Simulation summary

## PtCo₄Pd [P2/m]
r2SCAN+rVV10 results
remark: another spin order may be lower
total magnetic moment per formula unit: 8.09 μB

## (PH₃)(NH₃) [Cm]
r2SCAN+D4 results
total magnetic moment per formula unit: 0.00 μB

## SrFeSi [P4/nmm]
r2SCAN+rVV10 results
total magnetic moment per formula unit: 0.00 μB

## CoTi₂S₄ [C2/m]
r²SCAN results
total magnetic moment per formula unit: 0.00 μB

## Li₃CaHf₈Zr₄N₁₆ [I4/mmm]
r²SCAN results
total magnetic moment per formula unit: 0.00 μB

## CrFe₄Pd [F4̄3m]
MS1 results
total magnetic moment per formula unit: 11.91 μB

## NbCo₂Sb [Fm3̄m]
SCAN results
remark: other calculations of this phase find no net moment
total magnetic moment per formula unit: 3.98 μB

## MnGeP₂ chalcopyrite
r2SCAN+rVV10 results
total magnetic moment per formula unit: 0.00 μB

## Co₄B₆O₁₃ [I4̄3m]
r2SCAN+U results
total magnetic moment per formula unit: 0.00 μB

## TaReN [P4/nmm]
r²SCAN results
total magnetic moment per formula unit: 0.00 μB

## MgFeSnO4 [Imma]
r2SCAN+U results
total magnetic moment per formula unit: 0.00 μB

## TiBrCl [P4/nmm]
LDA+U results
remark: another spin order may be lower
total magnetic moment per formula unit: 2.00 μB

## Pb₂ZrO₄ [I4/mmm]
r2SCAN+rVV10 results
total magnetic moment per formula unit: 0.00 μB

## pyrite-type MnTe₂
HSE06 results
remark: in its own antiferromagnetic order
total magnetic moment per formula unit: 0.00 μB

## C₈H₂₀N₂NiO₆ [P2₁/c]
r2SCAN+rVV10 results
total magnetic moment per formula unit: 2.00 μB

## SrRuO₃ [I4/mcm]
AM05 results
total magnetic moment per formula unit: 1.57 μB

## Pt₂NiIn [I4/mmm]
r²SCAN results
total magnetic moment per formula unit: 0.00 μB

## CoPt2Pd3 [R32]
rev-vdW-DF2 results
remark: another spin order may be lower
total magnetic moment per formula unit: 3.93 μB

## Mg₃NiO₄ [R3̄m]
HSE06 results
remark: the magnetic order is undecided
total magnetic moment per formula unit: 2.0 μB

## Co2AlSi [Fm-3m]
r²SCAN results
total magnetic moment per formula unit: 1.23 μB

## SnAs₂Te₄ [R3̄m]
r2SCAN+rVV10 results
total magnetic moment per formula unit: 0.00 μB

## RbAgMoBr₆ [C2/c]
r2SCAN+U+rVV10 results
total magnetic moment per formula unit: 0.00 μB

## Ra₅AmO₆ [C2/m]
r²SCAN results
total magnetic moment per formula unit: 0.00 μB

## Fe₃Co₄Ga [P4/mmm]
r²SCAN results
total magnetic moment per formula unit: 14.97 μB

## KSr₂Ni₅Ge₅ [P4/mmm]
r2SCAN+rVV10 results
total magnetic moment per formula unit: 0.00 μB

## Nb₂Fe₃Ir [P6₃/mmc]
r²SCAN results
total magnetic moment per formula unit: 0.00 μB

## Hf₃AlC₄ [Pm3̄m]
r²SCAN results
total magnetic moment per formula unit: 0.00 μB

## VCrSnSb [P3m1]
r²SCAN results
total magnetic moment per formula unit: 0.00 μB

## Cs₂CoFeO₆ [Pm]
r2SCAN+U results
total magnetic moment per formula unit: 0.00 μB

## Ba₄NiRe₂O₁₂ [R3m]
PBE+U results
total magnetic moment per formula unit: 1.99 μB

## Ag₄(SO₄)Te [P2₁3]
r2SCANh results
total magnetic moment per formula unit: 0.00 μB

## B1 MnO
B3LYP results
remark: in its own antiferromagnetic order
total magnetic moment per formula unit: 0.00 μB